Computed values

Crystal  Symmetry  Case  Method  Remark  Result
2H-molybdenum diselenide  -  Se_Mo, in the growth environment that most promotes this defect  r2SCAN+rVV10 with HSE06 band edges  further charges may be stable; The perfect crystal gains by a distortion that a defect or a carrier set off in another calculation, so it is probably unstable at 0 K, and these numbers are for the undistorted form  defect formation energy at the valence band maximum (q = +2) 3.31 eV; defect formation energy at the valence band maximum (q = +1) 3.09 eV; defect formation energy at the valence band maximum (q = 0) 2.99 eV; defect formation energy at the valence band maximum (q = -1) 3.73 eV; defect formation energy at the valence band maximum (q = -2) 5.09 eV
spinel MgSc2Se4  Fd-3m  interstitial Sc, in the growth that favours it most  r2SCAN with HSE06 band edges  -  defect formation energy at the valence band maximum (q = +3) -3.03 eV; defect formation energy at the valence band maximum (q = +2) -1.75 eV; defect formation energy at the valence band maximum (q = +1) -0.04 eV; defect formation energy at the valence band maximum (q = 0) 1.94 eV; defect formation energy at the valence band maximum (q = -1) 4.12 eV
SnSiSe3  P21/c  P_Si, in the growth environment that most promotes this defect  r2SCAN+rVV10 with HSE06 band edges  further charges may be stable  defect formation energy at the valence band maximum (q = +1) 0.23 eV; defect formation energy at the valence band maximum (q = -1) 2.05 eV
AgGaGeS4  I-4  Pr on Ag's site, in the growth that favours it most  r2SCAN with HSE06 band edges  -  defect formation energy at the valence band maximum (q = +2) -0.75 eV; defect formation energy at the valence band maximum (q = +1) 1.05 eV; defect formation energy at the valence band maximum (q = 0) 2.30 eV; defect formation energy at the valence band maximum (q = -1) 4.96 eV; defect formation energy at the valence band maximum (q = -2) 7.33 eV; defect formation energy at the valence band maximum (q = -3) 10.75 eV